Na12HfO6 [R-3] by DFT-r2SCAN → unit-cell volume (hexagonal axes, 57 atoms) 1073 Å³